DFT results

Q: What does OFR2 give for Pb substituting for Pd in PdAl2 [Fm-3m] (1 in 16) (remark: doubtful)?
A: The electronic density of states near the Fermi level (within about 0.4 eV) is 0.344 states/eV per atom.

Task: estimate the v2-sregTM result for Ca2La2Ir [P2/m].
Answer: electronic density of states near the Fermi level (within about 0.4 eV) 0.956 states/eV per atom

Q: What does MS-B86bl give for La8Cu2Ag [C2/m] ((010)-plane biaxial strain: -2.4%)?
A: The electronic density of states near the Fermi level (within about 0.4 eV) is 1.041 states/eV per atom.

Task: estimate the r2SCAN-L result for In5P3As2 [C2/m].
Answer: electronic density of states near the Fermi level (within about 0.4 eV) 0.476 states/eV per atom

Task: estimate the r²SCAN result for HfZr3Pd8 [Immm].
Answer: electronic density of states near the Fermi level (within about 0.4 eV) 0.515 states/eV per atom

Q: What does r²SCAN give for gallium at the indium position (Ga_In) in Pt8In2P [Cmmm] (substituted fraction x = 1/6)?
A: The electronic density of states near the Fermi level (within about 0.4 eV) is 0.437 states/eV per atom.

Q: What does r²SCAN give for CoMn [P4/mmm]?
A: The electronic density of states near the Fermi level (within about 0.4 eV) is 1.004 states/eV per atom, the electron spin polarization in an energy window around E_F is -68.19 % and the highest spin moment of any atom is 3.678 μ_B.

Task: estimate the GGA-PBEsol result for Pb2Si6C7Ge [R3m].
Answer: electronic density of states near the Fermi level (within about 0.4 eV) 0.113 states/eV per atom

Q: What does r2SCAN+SOC give for Ti2Zr2N [P4/mmm]?
A: The electronic density of states near the Fermi level (within about 0.4 eV) is 0.881 states/eV per atom.

Task: estimate the HSE result for Fe2Ga2Si [C2/m].
Answer: electronic density of states near the Fermi level (within about 0.4 eV) 0.513 states/eV per atom

Q: What does GGA-PBEsol give for neutral titanium on the molybdenum site (Ti_Mo) (8-fold site) in TiMo [Pmmn] (calculated in a cell of 32 atoms)?
A: The electronic density of states near the Fermi level (within about 0.4 eV) is 1.104 states/eV per atom.

Task: estimate the DFT-LDA result for BaV4O6 [P4/mmm].
Answer: electronic density of states near the Fermi level (within about 0.4 eV) 0.428 states/eV per atom

Q: What does AM05 give for zinc at the copper position (Zn_Cu) in Ag2CuSbTe4 [I-42m] (substituted fraction x = 1/5)?
A: The electronic density of states near the Fermi level (within about 0.4 eV) is 0.457 states/eV per atom.

Task: estimate the r²SCAN result for CaCoAuSiGe [Imm2] (3/3 superlattice).
Answer: electronic density of states near the Fermi level (within about 0.4 eV) 0.413 states/eV per atom, electron spin polarization in an energy window around E_F -10.15 % and highest spin moment of any atom 1.587 μ_B

Task: estimate the r2SCAN+SOC result for a neutral titanium monovacancy (V_Ti) (11-fold site) in Ti6PtTe2 [P-62m] (calculated in a cell of 27 atoms).
Answer: electronic density of states near the Fermi level (within about 0.4 eV) 0.817 states/eV per atom

Q: What does AM05 give for silicon at the gallium position (Si_Ga) in Hf4ZnGa [P4/mcc] (substituted fraction x = 1/4)?
A: The electronic density of states near the Fermi level (within about 0.4 eV) is 1.062 states/eV per atom.